Simulation summary

rhombohedral Ga4NiCo2Y in R-3m
functional: WC
calculated band gap: 0.00 eV

amorphous Ge29Si18Se53
functional: r²SCAN+rVV10
remark: a learned potential made the glass
high-frequency relative permittivity (ε_∞): 7.77
static relative permittivity: 12.7

ZrIn3 in I4/mmm
functional: r²SCAN
ω_p: 4.5 eV
rms Fermi velocity √⟨v_F²⟩: 0.73 ×10⁶ m/s
electron–phonon coupling-weighted log-average phonon energy ħω_log: 13 meV
coupling-weighted RMS phonon energy: 15 meV
electron-phonon coupling constant λ times mean square phonon energy: 49 meV²
median phonon energy weighted by α²F(ω)/ω: 13 meV

film of cubic CsF(110) on TiO2(110) [P42/mnm], coincidence cell 2
functional: r²SCAN+rVV10 with HSE06 band edges
VBO (film − the substrate): -0.918 eV
CBO (film − the substrate): 3.05 eV

trigonal Mn2BrF3 in P-3m1
functional: HSE06
calculated band gap: 4.31 eV

cubic MoNaCs2F6 in Fm-3m
functional: r²SCAN+U
number of 5p electrons per cesium atom in filled states: 5.9
occupied Cs 5p band centre relative to the VBM: -6.91 eV
number of 4d electrons per molybdenum atom in filled states: 3.9
occupied Mo 4d band centre relative to the VBM: -2.34 eV
number of 2p electrons per fluorine atom in filled states: 5.7
occupied F 2p band centre relative to the VBM: -3.86 eV

NbO2Cl in P4/n
functional: r²SCAN
volume per atom: 20.5 A^3/atom

tetragonal Sn4Ni in P4/mmm
functional: r²SCAN
ε_1 at 633 nm: -20
imaginary permittivity ε″ at 633 nm: 24

orthorhombic Ir3VTi4 in Pmmm
functional: r²SCAN
ρλ along the worst axis: 31.5 ×10⁻¹⁶ Ω m²
spin polarization P of the electric current: -5 %

Cs2Rb5O2Br3 in I4/mmm
functional: HSE06
calculated E_g (direct): 1.95 eV
calculated band gap including spin-orbit coupling: 1.95 eV

orthorhombic CrAl2O5 in Cmcm
functional: HSE06
calculated band gap: 2.55 eV

CaLaRh2Al in Imm2
functional: r²SCAN
ρλ along the worst axis: 33.0 ×10⁻¹⁶ Ω m²

tetragonal Sn3Pt4Ca2Sb in P-4m2
functional: r²SCAN
mean atoms-in-molecules (AIM) charge on Ca: 1.48 e
mean atoms-in-molecules (AIM) charge on Pt: -1.25 e
mean atoms-in-molecules (AIM) charge on Sn: 0.57 e
mean atoms-in-molecules (AIM) charge on Sb: 0.33 e

triclinic SnInF4 in P-1
functional: r²SCAN
m_e* at 13° from [110]: 0.83 m_0
m_e* at 4° from [011]: 1.2 m_0
m_e* at 19° from [1−11]: 3.7 m_0

CrSbO4 in Cmmm, temperature: 300, mass of: Sb, mass: 52.0
functional: Boltzmann equation in r²SCAN+U, with Sb's mass set to 52
remark: without scattering by spins
lattice thermal conductivity along the b axis at 300 K (BTE, r2SCAN+U) with the atomic mass of one element modified: 40.59 W/mK
r²SCAN+U Boltzmann transport lattice thermal conductivity κ_lat along c at 300 K with one element assigned a different mass: 83.08 W/mK

Sn5Bi in P6/mmm
functional: r²SCAN
L* (CIELAB colour): 93
colour parameter a*: -2
b* value: -4
CIELAB chroma: 4